First-principles data

When L12 ScPt3 (space group Pm-3m) is calculated with BLYP, the volume of the unit cell (Z = 1) is 67.88 Å³. We ran PBE+D3(BJ) on Ruddlesden–Popper TiLaLiO4 and found that its unit cell volume is 170.1 Å³ and its number of formula units Z is 2. When CoF (space group Fm-3m, #225) is calculated with r2SCAN+U, the cell volume is 90.72 Å³ and the number of atoms in the cell is 8. When zinc-blende AlAs (space group F-43m, #216) is calculated with r2SCAN+D4, the unit cell volume is 181.4 Å³ and the number of formula units Z is 4. We ran PET-OMat-S (machine-learned potential) on NiMn4Ta5 (space group P4/mmm, #123) and found that its cell volume (10 atoms) is 143.8 Å³ and its volume per atom is 14.38 Å³. We ran MS2 on zinc-blende BeS (space group F-43m, #216) and found that its unit cell volume (Z = 4) is 114.1 Å³. We ran PET-OMAD-S (machine-learned potential) on Ba3SrIn4N4 (space group I4mm) and found that its unit cell volume is 543.2 Å³, its number of atoms in the cell is 24 and its volume per atom is 22.63 Å³. When AlGaInP3 (space group P3m1, #156) is calculated with GGA-PBEsol, the unit-cell volume (Z = 1) is 131.5 Å³. We ran PET-OMat-S (machine-learned potential) on AuLaN (space group P4/nmm, #129) and found that its unit-cell volume (6 atoms) is 111.7 Å³. When SrO2 (space group I4/mmm, #139) is calculated with r²SCAN, the unit cell volume (Z = 2) is 83.54 Å³. When B2SbP (space group P-4m2) is calculated with PBE+D4, the unit-cell volume (Z = 1) is 57.51 Å³. We ran LDA on Sn4CsAs3 (space group P4/mmm, #123) and found that its conventional cell volume is 242.3 Å³ and its number of atoms in the cell is 8. When NbTaZr2Pb2Tl2O12 (space group Pm, #6) is calculated with r²SCAN, the unit cell volume is 279.2 Å³ and the number of formula units Z is 1. We ran GGA-PBEsol on SnGe (space group C2/m) and found that its conventional cell volume is 180.5 Å³ and its number of formula units Z is 4. When C22H20N6O10Zn (space group P-1, #2) is calculated with r2SCAN+rVV10, the conventional cell volume is 547.5 Å³ and the number of formula units Z is 1. We ran rev-vdW-DF2 on Mn2Ge2Se3Te (space group Pm, #6) and found that its volume of the unit cell is 177.8 Å³, its number of formula units Z is 1 and its volume per atom is 22.23 Å³.